Simulation summary

At the PET-MAD-S 1.6 (machine-learned potential) level, omega-Zr shows a unit cell volume (3 atoms) of 69.71 Å³ and a volume per atom of 23.24 Å³.

According to optB88-vdW, Nb3In (space group P4/mmm) has a cell volume V (4 atoms) of 76.31 Å³.

At the DFT-r2SCAN level, CdHgSe₂ (space group Cm) shows a unit-cell volume (16 atoms) of 467.1 Å³.

According to DFT-HSE06, AgCu₂PS₄ (space group Pmn2₁) has a volume of the conventional unit cell of 302.3 Å³, a number of formula units Z of 2 and a volume per atom of 18.89 Å³.